DFT results

With DFT-r2SCAN, we obtain for PtPb (P63/mmc) a CIELAB lightness of 83, an a* (CIELAB colour) of 1, a yellowness (b*) of 6 and a C*_ab of 6.
With r2SCAN with spin–orbit coupling, we obtain for electrons in the conduction band of Zn4P6N12Te (I-43m) a maximum power factor per unit relaxation time (PF/τ) at 300 K of 12 ×10¹⁰ W/(m K² s), a maximum power factor per unit relaxation time (PF/τ) at 600 K of 32 ×10¹⁰ W/(m K² s) and a maximum power factor per unit relaxation time (PF/τ) at 900 K of 51 ×10¹⁰ W/(m K² s).
With DFT-r2SCAN, we obtain for PuSi (Pnma) a ħω_p (intraband, unscreened) of 1.88 eV, a minimum unscreened plasma energy over polarizations of 1.77 eV, an energy of the lowest plasmon mode of 14.29 eV, a solar absorptance α_s (opaque) of 54 %, a luminous transmittance of a 10 nm thick film of 30 % and a hyperbolic window width of 0.00 eV.
Calculations on HfPtPd2 (P4/mmm) with DFT-r2SCAN yield a volume of 15.8 Å³/atom.